Computed values

Formula	Symmetry	Theory	Result
Hf4Ni3As8	P-4m2	DFT (r2SCAN)	cell volume 250.8 Å³; number of atoms in the cell 15
Cd3ZnSe4	R3m	mBEEF	cell volume V (hexagonal axes) 665.6 Å³; number of atoms in the cell 24
Co₂Pt₂Ni₃	Cmmm	DFT (PBEsol)	conventional cell volume 168.0 Å³; number of atoms in the cell 14; volume per atom 12.00 Å³
Y₂HgS₄	Fd3̄m	r2SCAN+rVV10	unit-cell volume 1414 Å³; number of formula units Z 8
CoPt₂Al₂	Imm2	DFT (PBEsol)	unit cell volume 136.1 Å³; number of formula units Z 2
CaBe₂(NH₃)₂F₆	P3̄	r2SCAN+rVV10	cell volume (Z = 1) 158.8 Å³
CdHgO2	P4/mmm	DFT (PBEsol)	unit cell volume 54.13 Å³; number of formula units Z 1
CsCoNiF6	Imma	PBE+U	unit cell volume 563.4 Å³; number of atoms in the cell 36
alpha-tantalum hemicarbide	-	MS-PBEl	cell volume V (Z = 1) 41.21 Å³
BaSrTi₂O₆ (BST50)	Fm3̄m	DFT (PBEsol)	unit-cell volume (40 atoms) 490.1 Å³; volume per atom 12.25 Å³
Rh₂GaB₂	I4/mmm	r2SCAN+D3(BJ)-ATM	cell volume 109.9 Å³; number of formula units Z 2; volume per atom 10.99 Å³
cubic cadmium sulfide	F4̄3m	PET-OMat-S (machine-learned potential)	cell volume V (8 atoms) 209.2 Å³; volume per atom 26.15 Å³